Calculated properties

formula, space group, method, average plasma frequency ωp [eV]
HfSe, "P-6m2, No. 187", "r2SCAN+rVV10, from the Fermi surface", 0.96
Ta₅CuGe₂, "I4/mcm, No. 140", "r2SCAN, from the Fermi surface", 3.25
W₂NiB₂, "Immm, No. 71", "r2SCAN, from the Fermi surface", 3.47
CaMg₂Sn₂, "P-3m1, No. 164", "r2SCAN+rVV10, from the Fermi surface", 4.62
Cu₂PtGa, "P4/mmm, No. 123", "r2SCAN, from the Fermi surface", 7.00
Sn₂Sb, "I4₁/amd, No. 141", "r2SCAN+rVV10, from the Fermi surface", 7.28
CdBi₄, "R-3m, No. 166", "r2SCAN+rVV10, from the Fermi surface", 5.50
Ga₆ON₅, "P3m1, No. 156", "r2SCAN, from the Fermi surface", 2.12
Sr₄In₃Ge, "Amm2, No. 38", "r2SCAN, from the Fermi surface", 0.50
LiCaTiWO₆, "R3, No. 146", "r2SCAN+rVV10, from the Fermi surface", 3.57
Li₃Zn₅Al₃, "P3m1, No. 156", "r2SCAN, from the Fermi surface", 6.16
MgAl₂Si₂, "P-3m1, No. 164", "r2SCAN, from the Fermi surface", 1.84
LiBaTe₂, "P4/nmm, No. 129", "r2SCAN+rVV10, from the Fermi surface", 4.30
CuZn, "P-6m2, No. 187", "r2SCAN+rVV10, from the Fermi surface", 8.99
ScC, "Pnma, No. 62", "r2SCAN, from the Fermi surface", 1.86